Formula & Symmetry & Theory & Result \\
\hline
Ti3MnOs3Ir & R-3m & r²SCAN & unit cell volume (hexagonal axes) 345.4 Å³; number of atoms in the cell 24; volume per atom 14.39 Å³ \\
Co₂Ni₆Cu₃ & No. 166 & r²SCAN & unit cell volume (hexagonal axes) 354.8 Å³; number of atoms in the cell 33; volume per atom 10.75 Å³ \\
KNa₃Cd₂Bi₂O & No. 71 & r²SCAN+rVV10 & unit cell volume (18 atoms) 440.5 Å³ \\
In₂S₃ & No. 44 & r²SCAN+rVV10 & unit cell volume 258.6 Å³; number of atoms in the cell 10 \\
Sn₂TeO₅ & No. 114 & r²SCAN & unit cell volume 1117 Å³; number of formula units Z 8 \\
LaYO4 & Cm & r²SCAN & cell volume V (Z = 2) 169.7 Å³ \\
galena (PbS) & - & GGA-PBEsol & unit-cell volume 204.8 Å³; number of formula units Z 4; volume per atom 25.60 Å³ \\
As3Se2SCl3 & R3 & PBEsol+D3 & cell volume (hexagonal axes, Z = 3) 599.6 Å³; volume per atom 22.21 Å³ \\
LuYRh₈B₈ & No. 115 & r²SCAN & unit cell volume 207.5 Å³; number of atoms in the cell 18 \\
Ce₂FeNiN & No. 123 & GGA-PBEsol & volume of the unit cell (5 atoms) 83.62 Å³ \\
MgZnTe2 & P-4m2 & GGA-PBEsol & unit cell volume 122.5 Å³; number of formula units Z 1 \\
Ta₃PdNi₂ & No. 123 & r²SCAN & volume of the unit cell (Z = 1) 88.26 Å³; volume per atom 14.71 Å³ \\